Task: estimate the DFT (r2SCAN) result for AgCrTiS<sub>4</sub> (P1).
Answer: formation energy relative to the convex hull 15 meV atom⁻¹, atomisation energy per atom 4.32 eV/atom and calculated density 4.02 g/cm^3

Q: What does r2SCAN+rVV10 give for Rb<sub>2</sub>Sm<sub>2</sub>PaTe<sub>6</sub> (C2/m) (remark: 4f levels left out)?
A: The formation energy relative to the convex hull is 12 meV atom⁻¹, the calculated density is 5.43 g/cm^3, the net magnetic moment excluding 4f moments is 1 μB per formula unit and the E<sub>form</sub> (SOC) is -1.468 eV/atom.

Q: What does r2SCAN+U give for MgTi<sub>3</sub>V<sub>5</sub>O<sub>16</sub> (P1)?
A: The formation energy relative to the convex hull is 80 meV atom⁻¹ and the calculated density is 4.13 g/cm^3.

Task: estimate the r2SCAN+rVV10 result for C<sub>14</sub>H<sub>16</sub>N<sub>2</sub>NiO<sub>6</sub> (P2<sub>1</sub>/c).
Answer: formation energy relative to the convex hull 137 meV atom⁻¹, atomisation energy per atom 4.95 eV/atom and calculated density 1.85 g/cm^3